First-principles data

| Formula | Symmetry | System | Method | Remark | Result | experiment |
|---|---|---|---|---|---|---|
| In₂GaP₂As | No. 119 | - | PBEsol | - | E_form -0.23 eV atom⁻¹ | - |
| BaSrMn₂O₆ (barium strontium manganese oxide) | No. 225 | - | r²SCAN+U | - | incompressibility 179 GPa | - |
| orthorhombic BaTiO₃ | - | +1.5% equibiaxial strain in (010) | PBEsol | - | calculated minimum direct energy gap 2.409 eV | unstrained BaTiO3 (P4mm): smallest direct gap 3.05 eV (298 K, optical absorption) |
| ZnCoSeS | No. 24 | - | r2SCAN | - | E_form -0.64 eV atom⁻¹ | - |
| GaAl2N3 | P3m1 | -2% biaxial strain in the (0001) plane | PET-OMAD-S+D3(BJ) (machine-learned potential) | - | energy relative to the unstrained structure 12.65 meV per atom; half-trace of the in-plane stress tensor (compression negative) -9.845 GPa | - |
| Rh2FeGa | Fm-3m | - | r2SCAN | - | largest atom-resolved magnetic moment 3.42 μB; saturation magnetisation μ_0M_s 0.97 T; magnitude of the spin polarisation P at the Fermi energy 76 %; energy advantage of parallel spin alignment over the best alternative arrangement 38.4 meV per magnetic atom | - |
| KSrPo3 | Cmcm | no spin | r²SCAN+rVV10 | - | E_form -0.91 eV atom⁻¹ | - |
| ullmannite-type IrSbSe | P213 | - | r²SCAN+rVV10 | - | E_form -0.55 eV atom⁻¹ | - |
| CuVF7 | Cmcm | - | r²SCAN+U | - | volume 13.9 Å³ per atom | - |
| SiC | No. 36 | - | r2SCAN | - | D_calc 3.12 g/cm3; energy above the convex hull of competing phases 82 meV per atom; cohesion energy 6.36 eV atom⁻¹ | SiC (4H, P63mc): density 3.21 g/cm³; SiC (phase not stated): cohesive energy 1230 kJ/mol |
| GaAs doped to 10^19 atoms/cm³ with beryllium and to 10^17.5 atoms/cm³ with oxygen (grown at 875 °C, anion share 0.5) | - | - | VASP (PBEsol with hybrid band edges) | an upper limit | log₁₀ of the solubility C_sol in cm⁻³ 10.00 | - |
| MoNbAlC (molybdenum niobium aluminum carbide) | No. 187 | - | PBEsol | without LO-TO splitting | top zone-centre optical mode 657 cm-1 | - |